Computed values

## IrSiS (space group P2_1/c)
DFT (r2SCAN) results
mean static relative permittivity εs: 16.5
average polar phonon energy: 49 meV
average phonon energy: 35 meV

## YScO3 (space group Pnma)
DFT (r2SCAN) results
mean static relative permittivity εs: 25.4
average polar phonon energy: 71 meV
average phonon energy: 42 meV
lab value: YScO3 (amorphous): static permittivity 17 (film)